[r2SCAN] copper in Fm3̄m: unit cell volume (4 atoms) = 45.93 Å³
[PBEsol+D3(BJ)] GaAl₅P₃As₃ in P3m1: unit cell volume (12 atoms) = 254.1 Å³
[revPBE] Sr3Hf2SnO9 in P-3m1: unit cell volume = 217.1 Å³, number of formula units Z = 1
[TM] LiHfRhPb in F4̄3m: unit cell volume (Z = 4) = 269.5 Å³, volume per atom = 16.84 Å³
[r2SCAN] Tl3OBr in Pnma: unit cell volume (20 atoms) = 564.6 Å³, volume per atom = 28.23 Å³
[PET-OMAD-S+D3(BJ) (machine-learned potential)] ZrSSe in P3m1: unit cell volume (3 atoms) = 64.58 Å³
[HSE06] TaNi₅ in P6̄2m: unit cell volume (6 atoms) = 68.79 Å³, volume per atom = 11.47 Å³
[PBEsol] InAlCdO₄ in R3m: unit cell volume (hexagonal axes, 21 atoms) = 257.8 Å³
[PET-OMat-S (machine-learned potential)] NaAlS2 in R-3m: unit cell volume (hexagonal axes) = 262.2 Å³, number of atoms in the cell = 12
[revPBE] cobalt triphosphide skutterudite: unit cell volume = 466.6 Å³, number of formula units Z = 8
[LDA] PbGeSi in Cm: unit cell volume (24 atoms) = 641.2 Å³
[r2SCAN] disodium oxide in Fd3̄m: unit cell volume = 981.9 Å³, number of atoms in the cell = 24, volume per atom = 40.91 Å³
[MACE-MPA-0 (machine-learned potential)] Pd₃Rh in Pm3̄m: unit cell volume = 60.37 Å³, number of formula units Z = 1
[HSE06] Ta₅Ni₂ in I4/mmm: unit cell volume (14 atoms) = 222.9 Å³
[r2SCAN+D4] potassium bromide in R3m: unit cell volume (hexagonal axes) = 429.3 Å³, number of atoms in the cell = 12
[PBEsol] SrSn₂Te₃ in P3̄m1: unit cell volume = 198.5 Å³, number of formula units Z = 1, volume per atom = 33.08 Å³
[r2SCAN] BaLaAlO4 in P21/m: unit cell volume = 232.7 Å³, number of formula units Z = 2, volume per atom = 16.62 Å³
[r2SCAN+rVV10] SrSn₂Se₅ in Pbam: unit cell volume = 896.3 Å³, number of formula units Z = 4
[PBEsol] Ga₂AlN₂As in P3m1: unit cell volume = 171.1 Å³, number of formula units Z = 2
[LDA] CsRb2I3 in P-3m1: unit cell volume = 281.2 Å³, number of formula units Z = 1
[r2SCAN] La2RhPd3P4 in P-4m2: unit cell volume (Z = 1) = 177.7 Å³
[HISS] MgCd2Cu2O5 in Cm (remark: not the ground state): unit cell volume = 248.8 Å³, number of formula units Z = 2
[LDA] HfSeTe in F4̄3m: unit cell volume = 1274 Å³, number of atoms in the cell = 48
[r2SCAN] Li₃Zn in Fm3̄m: unit cell volume = 261.8 Å³, number of formula units Z = 4
[PBE+U] NaNi5F12 in Cmmm: unit cell volume (Z = 2) = 421.6 Å³
[PBEsol] CuCdZn₅O₇ in R3m: unit cell volume (hexagonal axes) = 516.0 Å³, number of atoms in the cell = 42
[TM] HfV₄W in F4̄3m: unit cell volume (24 atoms) = 359.0 Å³
[r2SCAN] CaAl in Pbcm: unit cell volume (16 atoms) = 414.7 Å³
[r2SCAN+D3(BJ)] Hf2IClBr4 in Pm: unit cell volume (8 atoms) = 254.6 Å³, volume per atom = 31.83 Å³
[PBEsol] Pb₂Mg₂SnSe₅ in R3m: unit cell volume (hexagonal axes) = 1491 Å³, number of formula units Z = 6
[r2SCAN] CuPt-ordered InAlP₂ in R3m: unit cell volume (hexagonal axes) = 276.4 Å³, number of formula units Z = 3
[MACE-MPA-0 (machine-learned potential)] cobalt ferrite in Fd3̄m: unit cell volume = 635.9 Å³, number of formula units Z = 8